Computed values

SrY2O4 (Pnma, No. 62) by Boltzmann equation in the hybrid HSE06 -> share of the lattice thermal conductivity that is tunnelling between modes at 300 K by the Boltzmann equation in HSE06 12.01 %, ratio of the best direction's lattice thermal conductivity to the worst's at 300 K by the Boltzmann equation in HSE06 2.57, lattice thermal conductivity in its worst direction at 300 K by the Boltzmann equation in HSE06 2.60 W/(m K), mean width of the phonons, as a share of their frequency, at 300 K by the Boltzmann equation in HSE06 2.61 %, mean lattice thermal conductivity in HSE06 at 300 K 4 W/(m K); vs experiment: thermal conductivity = 7.6 W/(m K) (polycrystal, 300 K, 98.8% dense, laser flash)
Zn2SnGeN4 (Pmn2_1, No. 31) by Boltzmann equation in the hybrid HSE06 -> share of the lattice thermal conductivity that is tunnelling between modes at 300 K by the Boltzmann equation in HSE06 0.41 %, ratio of the best direction's lattice thermal conductivity to the worst's at 300 K by the Boltzmann equation in HSE06 1.18, lattice thermal conductivity in HSE06 at 300 K in the worst direction 42.3 W/(m K), mean width of the phonons, as a share of their frequency, at 300 K by the Boltzmann equation in HSE06 0.58 %, mean lattice thermal conductivity at 300 K by the Boltzmann equation in HSE06 47.15 W/(m K)
Hf2(CN2)N2 (P-3m1) by Boltzmann equation in the hybrid HSE06 -> share of the lattice thermal conductivity that is tunnelling between modes at 300 K by the Boltzmann equation in HSE06 9.00 %, ratio of the best direction's lattice thermal conductivity to the worst's at 300 K by the Boltzmann equation in HSE06 1.06, lattice thermal conductivity in its worst direction at 300 K by the Boltzmann equation in HSE06 3.25 W/(m K), mean width of the phonons, as a share of their frequency, at 300 K by the Boltzmann equation in HSE06 4.30 %, mean lattice thermal conductivity in HSE06 at 300 K 3.4 W/(m K)
LiNbO3-type ZnSnO3 (R3c, No. 161) by Boltzmann equation in the hybrid HSE06 -> share of the lattice thermal conductivity that is tunnelling between modes at 300 K by the Boltzmann equation in HSE06 5.53 %, ratio of the best direction's lattice thermal conductivity to the worst's at 300 K by the Boltzmann equation in HSE06 1.15, lattice thermal conductivity in its worst direction at 300 K by the Boltzmann equation in HSE06 7.32 W/(m K), mean width of the phonons, as a share of their frequency, at 300 K by the Boltzmann equation in HSE06 2.44 %, mean lattice thermal conductivity in HSE06 at 300 K 7.67 W/(m K)
KPt2S3 (R-3m, No. 166) by Boltzmann equation in the hybrid HSE06 -> share of the lattice thermal conductivity that is tunnelling between modes at 300 K by the Boltzmann equation in HSE06 4.75 %, ratio of the best direction's lattice thermal conductivity to the worst's at 300 K by the Boltzmann equation in HSE06 8.40, lattice thermal conductivity in HSE06 at 300 K in the worst direction 0.505 W/(m K), mean width of the phonons, as a share of their frequency, at 300 K by the Boltzmann equation in HSE06 1.59 %, mean lattice thermal conductivity at 300 K by the Boltzmann equation in HSE06 3.00 W/(m K)